Calculated properties

compound & symmetry & case & method & result \\
\hline
Cd2SnZn2Te5 & Cm & neutral Zn-on-Cd antisite, 30-atom cell & r2SCAN+D3(BJ) & calculated largest eigenvalue gap in the neighborhood of the Fermi level 1.159 eV; calculated ε(lowest unoccupied) − ε(highest occupied) 1.159 eV \\
copper(II) molybdate-III & P-1 & - & DFT (r2SCAN) & effective mass of electrons at an angle of 9° to [10−1] 1.1 m₀; effective mass of electrons at an angle of 21° to [1−11] 3.4 m₀; effective mass of electrons at an angle of 8° to [111] 35 m₀ \\
monoclinic Au₈Ga₂Sb & C2/m & (110) face, 11.2 Å thick film & DFT (PBEsol) & average nearest-neighbor distance 2.622 Å; film thickness t from the outermost nuclear positions 10.73 Å; shortest nearest-neighbor distance 2.477 Å \\
Rb2NpBr4F2 & C2/m & - & r2SCAN+rVV10 & ΔE_hull 35 meV per atom; energy of cohesion 4.05 eV per atom; crystal density 4.76 g/cm^3; heat of formation with spin-orbit effects included -2.457 eV per atom \\